Sr2ZnSb2 [Ibam] was studied in r²SCAN+rVV10, where its B$_0$ equals 42 GPa.
CoIO$_6$Sr [P312] (lattice parameters set to SrRhO$_6$I values) was studied in SevenNet-l3i5 (machine-learned potential), where its min. optical phonon freq. at Γ (imag. as negative) equals 94.61 cm^-1.
Within r2SCAN, barium sulfate [P2$_1$/c] is found to have an average Bader charge of Ba of 1.72 e, an average Bader charge of S of 4.07 e and an average Bader charge of O of -1.45 e.
F$_6$NbSr [R-3m] was studied in r2SCAN, where its formation energy equals -3.62 eV per atom.
RaTe$_3$ [P-42$_1$m] was studied in PBEsol+SOC, where its formation energy equals -0.87 eV per atom.
O vacancy in Ba3SrZn2W2O12 [R3m] (site 9b at 0.17 0.83 0.08, in the growth that favours it most) was studied in r²SCAN with HSE06 band edges (remark: further charges may be stable), where its energy of defect formation with the Fermi level at the gap centre equals -0.38 eV.
Within r2SCAN, AgSi$_2$Y [Cmcm] is found to have a ⟨V$_{Bader}$⟩(Y) of 16.0 Å³, a ⟨V$_{Bader}$⟩(Ag) of 18.8 Å³ and a ⟨V$_{Bader}$⟩(Si) of 20.0 Å³.
Al$_2$Nb [Cmcm] was studied in r2SCAN, where its lightness in the CIE L*a*b* color space equals 76, its redness (a*) equals 0.00, its color parameter b* equals 4 and its chroma in the CIE L*a*b* colour space equals 4.
In14Sn5S26 [Cm] was studied in r2SCAN, where its average volume per atom equals 22.9 Å3/atom.
Within r2SCAN, CdMg$_2$O$_3$ [P-3m1] (at p = 6 GPa) is found to have an average volume per atom of 10.2 Å3/atom.
Sn-119 Moessbauer spectrometry of Np$_2$Rb$_2$Se$_6$Sn [C2/m] was studied in r²SCAN+rVV10, where its Sn isomer shift relative to CaSnO$_3$ or SnO$_2$ equals 3.86 mm/s, its Sn Mössbauer ΔE$_Q$ equals 0.15 mm/s, its main component V$_{zz}$ of the EFG tensor at Sn equals -1.75 ×10²¹ V/m² and its Sn quadrupolar asymmetry parameter η$_Q$ equals 0.37.
Within r2SCAN, Ni$_2$Sn$_3$ [P-3m1] (lattice parameters set to Ni$_2$In$_3$ values) is found to have an electronic DOS in a window of about ±0.2 eV centered on the Fermi energy of 0.473 states/eV per atom, an unscreened plasma energy averaged over polarisation directions of 5.566 eV, a ħω_p,ab of 5.325 eV, a Drude ħω_p (c-axis component) of 6.018 eV, a (ρλ)_avg over directions of 11.12 10⁻¹⁶ Ω m² and an in-plane ρλ product of 12.21 10⁻¹⁶ Ω m².
A (102) slab of CoGaSc$_2$ [P4/mmm] was studied in r2SCAN, where its surface energy γ equals 1.59 J/m².
GeMn$_2$ [P6$_3$/mmc] was studied in HSE12, where its computed electronic band gap equals 0.00 eV.
Within r2SCAN, magnesium sitting on gallium or indium sites where the In$_{0.5}$Ga$_{0.5}$As layer meets the underlying InP(001) (0.72×10¹⁴/cm²) is found to have an E(solute at interface) − E(solute in bulk InP) of -0.11 eV and an E(solute at interface) − E(solute in bulk In$_{0.5}$Ga$_{0.5}$As) of 0.07 eV.
Within r²SCAN+rVV10, a (310) slab of zircon-type holmium orthovanadate is found to have a surface energy γ of 1.01 J/m².